Calculated properties

Q: What does r2SCAN+rVV10+SOC give for the (10-11) facet of trigonal Pt3Pd2Zn4 [P-3m1] (10.1 Å thick)?
A: The work function is 4.56 eV.

Task: estimate the r²SCAN result for the (121) facet of orthorhombic SrNbO3 [Imma].
Answer: work function 2.63 eV

Task: estimate the r²SCAN result for the (123) surface of Ti6MnRu5 [Immm] (no spin).
Answer: work function 4.53 eV

Q: What does rVV10 give for a freestanding sheet of monoclinic Nb2RhS6 [C2/m] (1 monolayer) (remark: doubtful)?
A: The work function is 6.08 eV.

Task: estimate the r²SCAN result for the (102) facet of monoclinic La3C3Cl2 [P21/c] (terminated by La over LaC2Cl).
Answer: work function 2.10 eV

Q: What does HSE give for the (111) facet of cubic UIr3 [Pm-3m] (6.9 Å thick)?
A: The work function is 4.29 eV.

Q: What does r²SCAN give for the (110) surface of Nb3P [P42/n] (ending in Nb over Nb and Nb)?
A: The work function is 3.40 eV.

Q: What does r²SCAN give for the (001) facet of orthorhombic Li2B3C2N [Cmcm]?
A: The work function is 1.23 eV.